Computed values

formula  space group  theory  result
HfGa2  P6/mmm  MACE-MPA-0 (machine-learned potential)  volume of the unit cell (Z = 1) 51.34 Å³
Mg<sub>4</sub>Pt<sub>2</sub>GeSi  P-6m2, #187  DFT (r2SCAN)  volume of the unit cell (8 atoms) 137.8 Å³
SiMoN<sub>2</sub>F<sub>4</sub>  Amm2, #38  rev-vdW-DF2  volume of the unit cell (Z = 2) 242.8 Å³; volume per atom 15.17 Å³
Ru<sub>7</sub>Pd intermetallic  Im-3m, #229  LAK  volume of the unit cell 236.0 Å³; number of formula units Z 2
barium nickel phosphide (Ba<sub>15</sub>Ni<sub>2</sub>P<sub>2</sub>)  Immm, #71  DFT (r2SCAN)  volume of the unit cell 2091 Å³; number of atoms in the cell 38
silver aluminum telluride (AgAlTe<sub>2</sub>)  Pna2<sub>1</sub>, #33  MACE-MPA-0 (machine-learned potential)  volume of the unit cell 507.6 Å³; number of formula units Z 4; volume per atom 31.72 Å³
ordered GaSb<sub>0.75</sub>As<sub>0.25</sub>  P3m1, #156  PET-MAD-S 1.6 (machine-learned potential)  volume of the unit cell 219.2 Å³; number of atoms in the cell 8
LaGa2Al2  I4/mmm  DFT (PBE)  volume of the unit cell (Z = 2) 206.1 Å³
Mn<sub>2</sub>CrSbS<sub>6</sub>  Cc, #9  r²SCAN+rVV10  volume of the unit cell (Z = 8) 1627 Å³
cubic perovskite SrNbO<sub>3</sub>  Pm-3m, #221  DFT (LDA)  volume of the unit cell (5 atoms) 64.95 Å³
Ru2CoPdSi8  R3m  MACE-MPA-0 (machine-learned potential)  volume of the unit cell (hexagonal axes) 536.3 Å³; number of atoms in the cell 36
Li<sub>2</sub>HgGaAlS<sub>5</sub>  C2, #5  DFT (r2SCAN)  volume of the unit cell (40 atoms) 840.8 Å³